Calculated properties

DFT (r2SCAN) gives the (0001) Na$_{2}$MgSn surface (space group P6$_{3}$/mmc) (Na-terminated, with MgSn beneath, from the bulk band edges) a surface ionisation energy of 2.29 eV.